Calculated properties

[r2SCANh] BaHNSr (space group R3m): unit cell volume (hexagonal axes) = 261.0 Å³, number of formula units Z = 3